Task: estimate the r²SCAN result for LiAu2Sn2 (#59).
Answer: cell volume (Z = 2) 212.2 Å³

Q: What does HSE give for K2MgGeS4 (#121)?
A: The cell volume is 389.1 Å³, the number of formula units Z is 2 and the volume per atom is 24.32 Å³.

Q: What does GGA-PBEsol give for ReAl5 (Amm2)?
A: The cell volume (12 atoms) is 177.6 Å³ and the volume per atom is 14.80 Å³.

Q: What does GGA-PBE give for Si2GeSn (Fmm2)?
A: The cell volume is 421.3 Å³, the number of atoms in the cell is 16 and the volume per atom is 26.33 Å³.

Task: estimate the r2SCAN+rVV10 result for silver antimony sulfide (AgSbS2) (#13).
Answer: cell volume (8 atoms) 195.7 Å³

Task: estimate the GGA-PBEsol result for TaZr3Ga2 (Fmm2).
Answer: cell volume 450.4 Å³, number of formula units Z 4 and volume per atom 18.77 Å³

Q: What does r²SCAN give for Ni3Zn (#139)?
A: The cell volume is 88.64 Å³, the number of atoms in the cell is 8 and the volume per atom is 11.08 Å³.

Task: estimate the r²SCAN result for MgMn2Sb2 (P-3m1).
Answer: cell volume (Z = 1) 120.7 Å³

Task: estimate the r2SCAN+rVV10 result for La4AsO2 (Pnma).
Answer: cell volume 628.6 Å³ and number of formula units Z 4

Q: What does rVV10 give for CdTlF6 (#2) (remark: doubtful: it relaxed to a cell whose proportions differ from the given one's by over 8%)?
A: The cell volume (Z = 1) is 122.8 Å³ and the volume per atom is 15.35 Å³.

Q: What does GGA-PBE give for strontium tellurite (SrTeO3) (#198)?
A: The cell volume (20 atoms) is 369.4 Å³ and the volume per atom is 18.47 Å³.

Q: What does BEEF-vdW give for SnSiC2 (#8)?
A: The cell volume is 328.0 Å³ and the number of atoms in the cell is 24.

Q: What does r2SCAN+rVV10 give for NaHg6Zn (I-42m)?
A: The cell volume (Z = 2) is 393.6 Å³.

Task: estimate the vdW-DF-cx result for LaCuO3 (R-3c).
Answer: cell volume (hexagonal axes, Z = 6) 344.3 Å³ and volume per atom 11.48 Å³

Task: estimate the rigid-ion Morse (force field) result for LiZn2ScO4 (#40) (remark: doubtful: it relaxed to a cell whose proportions differ from the given one's by over 8%).
Answer: cell volume 389.5 Å³, number of formula units Z 4 and volume per atom 12.17 Å³

Task: estimate the r²SCAN result for MgCr5Se8 (#216).
Answer: cell volume 1213 Å³ and number of atoms in the cell 56

Task: estimate the GGA-PBEsol result for BaRh2In (#166).
Answer: cell volume (hexagonal axes, Z = 3) 301.3 Å³

Q: What does r²SCAN give for Mg2SCl2 (P-3m1)?
A: The cell volume (Z = 1) is 104.8 Å³.

Q: What does r²SCAN give for FeCo3B4 (#6)?
A: The cell volume (Z = 1) is 61.36 Å³ and the volume per atom is 7.670 Å³.

Q: What does r²SCAN give for Nb2Ru4CuAl3 (#38)?
A: The cell volume (20 atoms) is 286.2 Å³.

Q: What does r2SCAN+U give for Mg3Fe2O7 (#36)?
A: The cell volume is 468.0 Å³ and the number of formula units Z is 4.

Task: estimate the GGA-PBEsol result for Mg3PdZn2 (#123).
Answer: cell volume (Z = 1) 99.65 Å³

Q: What does r2SCAN+D3(BJ) give for C10H12N2 (P21/c)?
A: The cell volume (Z = 2) is 404.8 Å³.

Task: estimate the r2SCAN+rVV10 result for Ca4PBr5 (#12).
Answer: cell volume (20 atoms) 598.0 Å³